First-principles data

Formula & Symmetry & Functional & Result \\
\hline
CaAg3Ga2 & Cmmm & r2SCAN & cell volume V (Z = 2) 233.6 Å³ \\
HfNbO4 & P21/c & r2SCAN & unit cell volume (12 atoms) 147.5 Å³ \\
FeAsP3 & C2/c & r²SCAN+rVV10 & volume of the unit cell (40 atoms) 594.0 Å³; volume per atom 14.85 Å³ \\
CoAgSi2 & Pmn21 & PBEsol & unit cell volume 115.9 Å³; number of formula units Z 2 \\